First-principles data

trigonal Cs1 I2 Na1 in P-3m1, no. 164 by DFT (r2SCAN) → volume of the conventional unit cell 179.2 Å³, number of atoms in the cell 4
orthorhombic Cd4 S1 Se2 Te1 in Pmm2, no. 25 by PET-OMAD-S (machine-learned potential) → conventional cell volume 228.8 Å³, number of formula units Z 1
TiSi4C5 in I-4 by MS0 → unit cell volume 218.5 Å³, number of formula units Z 2
tetragonal Ni2 O3 S3 Y2 in P-4m2, no. 115 by DFT (PBEsol) → volume of the unit cell (Z = 1) 145.3 Å³
monoclinic Ge3 Hf1 N8 Si2 in Pm, no. 6 by PET-MAD-S 1.6 (machine-learned potential) → unit-cell volume (14 atoms) 172.9 Å³
HgSe in I4/m by r2SCAN+rVV10 → volume of the unit cell 498.7 Å³, number of atoms in the cell 16
tetragonal Er2 Fe1 Ga8 in P4/mmm, no. 123 by DFT (r2SCAN) → unit cell volume 193.6 Å³, number of formula units Z 1
tetragonal Cu1 V4 Zn1 in P4/mmm, no. 123 by DFT (PBEsol) → cell volume V 76.43 Å³, number of formula units Z 1, volume per atom 12.74 Å³
2H-AgNiO2 in P63/mmc by DFT (PBEsol) → cell volume V (Z = 2) 88.93 Å³
monoclinic Ag1 Cu3 Pt6 Ti2 in Cm, no. 8 by DFT (r2SCAN) → volume of the unit cell 346.1 Å³, number of atoms in the cell 24, volume per atom 14.42 Å³
tetragonal Al2 Cu1 P5 Sn2 in I4/mmm, no. 139 by r2SCAN+rVV10 → unit cell volume (20 atoms) 356.0 Å³
monoclinic Cr2 Mn1 in C2/m, no. 12 by DFT (PBEsol) → cell volume (12 atoms) 130.6 Å³